rev-vdW-DF2 gives ScPS4 (P-1) a cell volume of 259.8 Å³ and a number of formula units Z of 2. HSE06 predicts that La2O5V (No. 62) has a unit cell volume of 489.0 Å³ and a number of atoms in the cell of 32. CHGNet 0.3.0 (machine-learned potential) predicts that GeO4V (No. 109) has a unit cell volume of 241.5 Å³, a number of atoms in the cell of 24 and a volume per atom of 10.06 Å³. r2SCAN predicts that Al2CdGa2LiTi2 (No. 42) has a unit cell volume (Z = 8) of 1022 Å³. r2SCAN predicts that Lu16O64SbV15 (No. 119) has a volume of the conventional unit cell (Z = 2) of 2463 Å³. HSE06 predicts that Li2O4TiZn (No. 82) has a conventional cell volume (Z = 2) of 179.0 Å³. PBE+U gives Ga3GdRu (No. 221) a unit-cell volume of 271.5 Å³ and a number of formula units Z of 3. rev-vdW-DF2 predicts that Cd2Ga2O5 (No. 164) has a volume of the unit cell of 106.8 Å³ and a number of atoms in the cell of 9. PBE gives TiRuTe (F-43m) a conventional cell volume of 230.8 Å³ and a number of atoms in the cell of 12. HSE06 gives InNi2Sn3 (No. 224) a cell volume V of 236.3 Å³ and a number of atoms in the cell of 12. HSE12 gives A15 Mo3Sn (No. 223) a unit cell volume (Z = 2) of 129.5 Å³. r2SCAN gives L10 CoPt a conventional cell volume of 26.72 Å³ and a number of formula units Z of 1. PBEsol predicts that Al5Ni2Ti (No. 8) has a cell volume V of 222.6 Å³ and a number of formula units Z of 2. rVV10 gives Bi3S4 (No. 166) a unit-cell volume (hexagonal axes) of 569.8 Å³ and a number of formula units Z of 3. r2SCAN+D3(BJ) gives S8TaZr3 (No. 10) a volume of the unit cell of 260.7 Å³ and a number of formula units Z of 1. r2SCAN+rVV10 predicts that C8H10Mn3N8O10 (No. 14) has a unit-cell volume (78 atoms) of 773.8 Å³. PBE+D3(BJ) gives gallium monosulfide (GaS) (No. 166) a cell volume V (hexagonal axes) of 259.0 Å³, a number of formula units Z of 6 and a volume per atom of 21.59 Å³. r2SCAN+rVV10 predicts that CuIn31P32 (No. 215) has a unit cell volume (64 atoms) of 1612 Å³. PBE predicts that low cristobalite (silicon(IV) oxide) has a conventional cell volume (12 atoms) of 184.3 Å³. PET-OMAD-S (machine-learned potential) gives Co3PdSi4 (No. 146) a unit cell volume (hexagonal axes, 24 atoms) of 272.0 Å³. AM05 predicts that Ba2O6RhV (No. 225) has a conventional cell volume (40 atoms) of 491.4 Å³. LDA+U gives Fe2O6Sr (No. 162) (remark: not the ground state) a unit-cell volume of 107.0 Å³ and a number of atoms in the cell of 9. EAM (force field) gives MgPd5 (No. 189) a cell volume V of 93.86 Å³ and a number of atoms in the cell of 6. HSE06+D3(BJ) gives C18H16S2 (No. 14) a cell volume of 709.6 Å³ and a number of formula units Z of 2. PBE predicts that AuGaTe2 (No. 166) has a conventional cell volume (hexagonal axes) of 299.4 Å³ and a number of atoms in the cell of 12. r2SCAN predicts that Cd3HgSTe3 (No. 38) has a conventional cell volume of 524.2 Å³ and a number of formula units Z of 2. optB88-vdW predicts that CdP2Pb (No. 122) has a cell volume V of 453.7 Å³ and a number of formula units Z of 4. r2SCAN predicts that O11Th4Y2 (No. 8) has a cell volume of 516.1 Å³, a number of formula units Z of 2 and a volume per atom of 15.18 Å³. HSE06 predicts that monoclinic tungstia (No. 14) has a unit cell volume (32 atoms) of 441.3 Å³. PBEsol gives MgO2Sr (No. 141) a unit cell volume of 215.2 Å³ and a number of atoms in the cell of 16. PBEsol predicts that Au2BaSe4Si (No. 23) has a volume of the conventional unit cell of 421.4 Å³ and a number of formula units Z of 2. LDA predicts that Cu2RhTi (No. 139) has a volume of the unit cell (8 atoms) of 99.56 Å³.